Simulation summary

| formula | symmetry | method | result |
|---|---|---|---|
| Ca2Ru2CAs2 | C2/m | DFT (r2SCAN) | average QTAIM atomic volume of Ca 13.5 Å^3; average QTAIM atomic volume of Ru 18.8 Å^3; average QTAIM atomic volume of C 13.8 Å^3; average QTAIM atomic volume of As 25.1 Å^3 |
| Ca2MgZn3 | R-3m | DFT (r2SCAN) | average QTAIM atomic volume of Ca 15.6 Å^3; average QTAIM atomic volume of Mg 10.3 Å^3; average QTAIM atomic volume of Zn 29.2 Å^3 |
| Ti3PtN | Cmcm | DFT (r2SCAN) | average QTAIM atomic volume of Ti 10.3 Å^3; average QTAIM atomic volume of Pt 26.0 Å^3; average QTAIM atomic volume of N 11.6 Å^3 |
| Tl2CeU2Se6 | C2/m | r2SCAN+rVV10 | average QTAIM atomic volume of Tl 32.7 Å^3; average QTAIM atomic volume of Ce 21.5 Å^3; average QTAIM atomic volume of U 21.8 Å^3; average QTAIM atomic volume of Se 36.5 Å^3 |
| Ag2In2Bi | P4/mbm | DFT (r2SCAN) | average QTAIM atomic volume of Ag 21.1 Å^3; average QTAIM atomic volume of In 22.2 Å^3; average QTAIM atomic volume of Bi 30.3 Å^3 |
| pyrochlore Ca2Sb2O7 | - | DFT (r2SCAN) | average QTAIM atomic volume of Ca 11.7 Å^3; average QTAIM atomic volume of Sb 8.8 Å^3; average QTAIM atomic volume of O 13.9 Å^3 |
| AgCuV2O6 | C2/c | DFT (r2SCAN) | average QTAIM atomic volume of Ag 17.5 Å^3; average QTAIM atomic volume of Cu 12.9 Å^3; average QTAIM atomic volume of V 7.8 Å^3; average QTAIM atomic volume of O 15.1 Å^3 |
| Sc7Ir2Se2 | Imm2 | DFT (r2SCAN) | average QTAIM atomic volume of Sc 12.9 Å^3; average QTAIM atomic volume of Ir 37.1 Å^3; average QTAIM atomic volume of Se 29.5 Å^3 |